Computed values

InPt2Y (P63/mmc) by r2SCAN => interband imaginary permittivity ε″ at 0.5 eV 91, interband imaginary permittivity ε″ at 0.75 eV 47, interband imaginary permittivity ε″ at 1 eV 27, interband imaginary permittivity ε″ at 1.25 eV 21, interband imaginary permittivity ε″ at 1.5 eV 17, interband imaginary permittivity ε″ at 2 eV 13
TlBe2Zr2 (Cmmm) by r2SCAN => interband imaginary permittivity ε″ at 0.5 eV 32, interband imaginary permittivity ε″ at 0.75 eV 37, interband imaginary permittivity ε″ at 1 eV 30, interband imaginary permittivity ε″ at 1.25 eV 27, interband imaginary permittivity ε″ at 1.5 eV 23, interband imaginary permittivity ε″ at 2 eV 19
BaPtIn (P213) by r2SCAN => interband imaginary permittivity ε″ at 0.5 eV 35, interband imaginary permittivity ε″ at 0.75 eV 16, interband imaginary permittivity ε″ at 1 eV 17, interband imaginary permittivity ε″ at 1.25 eV 19, interband imaginary permittivity ε″ at 1.5 eV 12, interband imaginary permittivity ε″ at 2 eV 13
Sb4As3 (R-3m) by r²SCAN+rVV10 => interband imaginary permittivity ε″ at 3 eV 18, interband imaginary permittivity ε″ at 5 eV 5.9